Computed values

r²SCAN and r²SCAN+rVV10 gives pharmacolite (CaHAsO4·2H2O) a largest Pockels coefficient of 1.53 pm/V, a largest n3r of 6.34 pm/V and a largest n3r over the permittivity along the field of 1.03 pm/V.